LDA predicts that hexagonal LuCuSi [P63mc] (+3% biaxial strain in (0001), no Poisson relaxation) has a DOS within ~0.2 eV of E_F of 0.165 states/eV per atom, an E_strain of 26.11 meV/atom and a half-trace of the in-plane stress tensor (compression negative) of 8.380 GPa. r2SCAN gives tetragonal Hf4CuZn [P4/mmm] an EFG tensor eigenvalue V_zz for Cu of -3.95 ×10²¹ V/m², an asymmetry parameter of the electric field gradient at Cu of 0.00, an absolute value of the nuclear quadrupole coupling constant of copper of 21.0 MHz, a max. NQR freq. (Cu) of 10.5 MHz, an EFG tensor eigenvalue V_zz for Zn of -1.66 ×10²¹ V/m² and an asymmetry parameter of the electric field gradient at Zn of 0.00. r2SCAN gives tetragonal Sc4ZrZn [P4/mmm] a hyperbolic spectral bandwidth Δ(ħω) of 0.00 eV and an absorptive part ε_2 of the interband dielectric function averaged from 800 to 2500 nm of 40. r2SCAN gives tetragonal Ca2MgSn [P4/mmm] an EFG tensor eigenvalue V_zz for Ca of -0.61 ×10²¹ V/m², an asymmetry parameter of the electric field gradient at Ca of 0.42, an absolute value of the nuclear quadrupole coupling constant of calcium of 0.603 MHz, a max. NQR freq. (Ca) of 0.127 MHz, an EFG tensor eigenvalue V_zz for Mg of -1.26 ×10²¹ V/m² and an asymmetry parameter of the electric field gradient at Mg of 0.00. r2SCAN gives cubic ordered ZnTe0.125Se0.875 [F-43m] (T = 600 K) a lattice contribution to the thermal conductivity of 6.0 W/(m K), a κ_L (isotopically pure) of 6.2 W/(m K), a κ_lat (grain size 100 nm) of 3.6 W/(m K), a thermal diffusivity due to phonons of 3.5 mm²/s, a volumetric heat capacity at constant volume of 1.74 MJ/(m³ K) and an anharmonic phonon line width in % of frequency (heat-capacity-weighted average) of 2.7. HSE06 predicts that KScTe2 [R-3m] has a calculated energy gap of 1.6 eV. HSE06 gives the (100) surface plane of tetragonal In2GaAs2Sb [I-4m2] (d_slab = 10.7 Å) a calculated energy gap of 1.0 eV. r2SCAN with HSE06 band edges gives C on O's site in La2Ta3O8S2 [Pnnm] (site 4g at 0.13 0.55 0) (remark: further charges may be stable) a transition level ε(-1/-2) measured from the VBM of 0.78 eV and a transition level ε(-1/-2) measured down from the CBM of 1.02 eV. r2SCAN predicts that cubic HfVZn4 [F-43m] has a bulk modulus of 121 GPa. r2SCAN with HSE06's shift gives glassy In6Ge6As26Se62 (remark: a learned potential made the glass; this method failed a lab check: Tauc gap, between like materials) a calculated Tauc band gap of 1.546 eV. r2SCAN gives monoclinic CaLa2HfO6 [P21/c] a Fröhlich polaron constant α of conduction electrons of 5.03, a binding energy of the electron polaron of 331 meV and an average longitudinal optical (LO) phonon energy of 61 meV. r2SCAN+rVV10 predicts that tetragonal Cs2PdAuBr6 [I4/mmm] has an EFG tensor eigenvalue V_zz for Cs of 0.67 ×10²¹ V/m², an asymmetry parameter of the electric field gradient at Cs of 0.00, an absolute value of the nuclear quadrupole coupling constant of cesium of 0.055 MHz and a max. NQR freq. (Cs) of 0.012 MHz.